At the r2SCAN level, NiCuAl3 (Cmcm, No. 63) shows a unit cell volume of 280.4 Å³ and a number of atoms in the cell of 20.

According to PBEsol, NaInI2O6 (Pc, No. 7) has a unit cell volume of 429.6 Å³ and a number of atoms in the cell of 20.

At the MACE-MPA-0 (machine-learned potential) level, Sc2AlN3 (Immm, No. 71) shows a unit cell volume (Z = 2) of 126.1 Å³.

At the RPBE level, NaBa4Sb3O12 (Im-3m, No. 229) shows a unit cell volume of 613.2 Å³, a number of formula units Z of 2 and a volume per atom of 15.33 Å³.

At the r2SCAN+U level, CaFeMoSb2(PO4)6 (R3, No. 146) shows a unit cell volume (hexagonal axes, Z = 3) of 1362 Å³.

At the r2SCAN+rVV10 level, Mg3Ag2Hg (P-3m1) shows a unit cell volume of 110.9 Å³ and a number of formula units Z of 1.

According to HSE06, Fe11Si5 (Pm-3m) (remark: doubtful) has a unit cell volume of 190.7 Å³, a number of formula units Z of 1 and a volume per atom of 11.92 Å³.

At the r2SCAN level, cadmium phosphate (Cd3(PO4)2) (R-3m, No. 166) shows a unit cell volume (hexagonal axes, Z = 3) of 432.9 Å³.

According to vdW-DF3-opt2, PaTe3 (P21/m) has a unit cell volume of 252.1 Å³ and a number of formula units Z of 2.

At the r2SCAN level, Rb6CdP (P3m1, No. 156) shows a unit cell volume (8 atoms) of 507.8 Å³.

According to r2SCAN, Tb4Pt3Zn (Pmm2, No. 25) has a unit cell volume of 179.4 Å³ and a number of atoms in the cell of 8.

At the r2SCAN level, Sr2Th3CSb3 (P6_3/mcm, No. 193) shows a unit cell volume of 508.9 Å³ and a number of formula units Z of 2.